Task: estimate the r2SCANh result for Ba2Bi2O2Te3 (C2/m).
Answer: calculated band gap 1.9 eV

Task: estimate the HSE06 result for Cr₄GaNaS₈ (F-43m).
Answer: calculated band gap 2.2 eV

Q: What does HSE06 give for BaMg2As2 (Pnma)?
A: The calculated band gap is 1.7 eV.

Q: What does r2SCAN+rVV10 give for PaGa₂NaI₈ (P2/m)?
A: The calculated band gap is 0.5 eV.

Task: estimate the HSE06 result for the (010) facet of BiTeS (C2/m) (6.4 Å film).
Answer: calculated band gap 0.0 eV

Q: What does HSE06 give for Pb₄Ge₂SeTe₅ (P3m1)?
A: The calculated band gap is 0.8 eV.

Q: What does HSE06 give for GeSb (C2/m)?
A: The calculated band gap is 0.4 eV.

Task: estimate the HSE06 result for C₄H₁₂F₃FeN₂O₄S (P-1).
Answer: calculated band gap 4.0 eV

Task: estimate the HSE06 result for NaTl2PuCl6 (P21/c).
Answer: calculated band gap 3.7 eV

Task: estimate the HSE06 result for AuK₂Rb₃P₂ (R-3m).
Answer: calculated band gap 1.8 eV

Q: What does HSE06 give for Ge₄Te₃Se (P2/c)?
A: The calculated band gap is 0.6 eV.

Task: estimate the rev-vdW-DF2 result for Bi₄Se₇S (Cm).
Answer: calculated band gap 0.6 eV

Q: What does r2SCAN0 give for LiK₄RbAs₂ (R-3m)?
A: The calculated band gap is 1.9 eV.

Task: estimate the LDA result for CuTiGe (P4/nmm).
Answer: calculated band gap 0.0 eV

Task: estimate the HSE06 result for Cd5ZnSeS3Te2 (Cm) (-3% biaxial strain in the (010) plane, other dimensions held).
Answer: calculated band gap 1.6 eV

Q: What does HSE06 give for Ni5GeO4(BO3)2 (Pmc21)?
A: The calculated band gap is 1.8 eV.